1. Rb4GaVF12 [P-3m1]: DFT (r2SCAN) calculated minimum direct band gap 1.415 eV
2. Cd2SSe [P-4m2], -1% uniaxial strain along [001]: DFT (PBEsol) lowest optical phonon frequency at Γ (imaginary shown as negative) 47.49 1/cm, average κL at 300 K 9.247 W/m-K, κL perpendicular to c at 300 K 9.462 W/m-K, lattice thermal conductivity parallel to c (300 K) 8.816 W/m-K, Tr(κL)/3 at 300 K with zero isotopic mass variance 9.537 W/m-K
3. Ti3TlH3 [Pm-3n]: DFT (r2SCAN) calculated density 7.39 g/cm3, signed distance to the hull of all other phases (positive above) -11 meV atom⁻¹, cohesion energy 3.69 eV atom⁻¹, density of states at the Fermi level 0.37 per eV per atom
4. GaN3Sc2 [Immm]: HSEsol calculated bandgap 1.91 eV